Computed values

We ran HSE on BaIn2PbO6 (space group R-3) and found that its computed minimum vertical band gap is 3.342 eV.
When Li2NiSnO4 (space group P4122) is calculated with r2SCAN+U, the maximum local moment m_max is 1.69 μB, the magnetization is 0.00 T and the FM stabilisation energy against the most favourable competing order is -2 meV per magnetic atom.
When Cu2HgSnTe3Se (space group Cm) (at 300 K) is calculated with r2SCAN+rVV10, the 100 × F_cubic/F_harmonic at classical thermal displacements is 24, the Γ_4ph as a percentage of Γ_total for heat-carrying phonons is 21 and the coherences' conductivity κC as a percentage of total lattice thermal conductivity is 4.
We ran r2SCAN+rVV10 on cubic perovskite barium hafnium sulfide and found that its shear modulus is 48.4 GPa, its elastic modulus (E) is 122 GPa, its Poisson coefficient is 0.26, its theoretical density is 5.55 g/cc, its hydrostatic bulk modulus is 83.8 GPa and its universal anisotropy index (5G_V/GR + KV/KR − 6) is 0.32.
When Sb4PTe7 (space group P-3m1) is calculated with r2SCAN+rVV10, the orbital-resolved DOS at EF for Sb 5s (eV⁻¹ per Sb atom) is 0.028, the orbital-resolved DOS at EF for Sb 5p (eV⁻¹ per Sb atom) is 0.30, the orbital-resolved DOS at EF for P 3p (eV⁻¹ per P atom) is 0.94, the orbital-resolved DOS at EF for Te 5s (eV⁻¹ per Te atom) is 0.024 and the orbital-resolved DOS at EF for Te 5p (eV⁻¹ per Te atom) is 0.22.
We ran r²SCAN on Cs2Hg5 (space group C2/m) and found that its average interband dielectric loss factor ε″ over the 800–2500 nm band is 17.
We ran r²SCAN on La4Rh12B3As (space group Im-3m) and found that its σ_abs/V for a small spherical nanoparticle in water at λ = 400–700 nm is 12 μm²/μm³ and its σ_abs/V for a small spherical nanoparticle in water at λ = 700–1350 nm is 3.2 μm²/μm³.
We ran r²SCAN on Ti3Ni2Zn3 (space group P-62m) and found that its net magnetization is 0.00 Bohr magnetons per atom.
When HfTa4CN3 (space group Cm) is calculated with r²SCAN, the theoretical density is 14.78 g/cc, the mean nearest-neighbour distance is 2.168 angstrom, the a-axis length is 9.837 angstrom, the lattice parameter b is 4.409 angstrom, the unit-cell parameter c is 6.963 angstrom and the β angle of the conventional unit cell is 134.6 deg.
We ran r2SCAN+rVV10 on the orthorhombic perovskite-type SrHfO3(001)/Al3Sc(111) interface (remark: this method failed a lab check: a work of adhesion's change between two substrates) and found that its reversible work per unit area to separate the interface into two free surfaces is 1.33 J m-2, its effective work of adhesion min(W_sep, 2γ_metal) is 1.33 J m-2 and its equilibrium contact angle is 96.6 deg.
We ran r²SCAN on ordered Mg2.5Zn0.5Ag2 (space group P4/mmm) and found that its Ag 4d orbital occupancy per atom is 9.9, its DOS-weighted average of E − EF over occupied Ag 4d states is -5.41 eV, its Zn 3d orbital occupancy per atom is 10 and its DOS-weighted average of E − EF over occupied Zn 3d states is -7.71 eV.
When ordered Hg0.75Zn0.25Se0.25Te0.75 (space group Cm) is calculated with Stillinger-Weber (force field), the softest optical mode frequency at q = 0 (negative if unstable) is 42.11 cm-1.
We ran rVV10 on PN2Cl5 (space group P1) and found that its average volume per atom is 25.6 Å3/atom.
When olivine-type NaEuGeO4 is calculated with r²SCAN, the magnetization is 0.70 T.
When the (10-10) face of TmMgGa (space group P-62m) (outermost layer TmMgGa, subsurface Mg) is calculated with r²SCAN, the work function Φ is 3.68 eV.
We ran MVS on the (10-10) surface of InGa3Al2N6 (space group P31m) (14.5 Å film) and found that its E_vac − E_VBM is 6.29 eV.
When Al7P3As3Sb (space group Imm2) is calculated with HSE, the computed max. energy gap near EF is 1.495 eV and the computed HOMO-LUMO energy gap ΔEHL is 1.495 eV.
When MgAl2Se2Te2 (space group C2) is calculated with GGA-PBEsol, the average volume per atom is 28.4 Å3/atom.
We ran GGA-PBEsol on ordered Cs0.5Na0.5ZnAs0.5P0.5 (space group Pm) (2 + 2 superlattice) and found that its direction-averaged hole mass mh (harmonic mean) is 0.389 m_0.
We ran r²SCAN on Sr2RhPuO6 (space group P21/c) and found that its magnetization is 0.26 T.
We ran r2SCAN+U on La2MgMnO6 (space group R-3) and found that its maximum local moment m_max is 2.57 μB, its magnetization is 0.00 T and its FM stabilisation energy against the most favourable competing order is -4 meV per magnetic atom.
When scandium nitride (space group P-6m2) is calculated with HSE, the computed minimum vertical band gap is 0.894 eV. In experiments on ScN (rock-salt, Fm-3m), the smallest direct gap is 2.1 eV.
We ran r²SCAN on La3CoRh (space group P21/m) and found that its Co–Co nearest-neighbor distance is 2.23 angstrom, its NN La–Rh separation is 2.80 angstrom and its NN La–Co separation is 2.88 angstrom.
We ran r2SCAN+rVV10 shifted to the HSE06 gap on C9H16B9NO (space group P-1) and found that its photon energy at which the direct absorption coefficient reaches 1 μm⁻¹ is 3.86 eV, its computed onset–gap separation (E_onset − E_gap) is 0.02 eV, its photon energy at which the direct absorption coefficient reaches 10 μm⁻¹ is 4.50 eV, its direct-transition absorption coefficient α(589 nm) is 0.00 per μm and its ideal solar conversion efficiency of a 0.5 micron thick PV cell without phonon-assisted absorption is 0.1 %.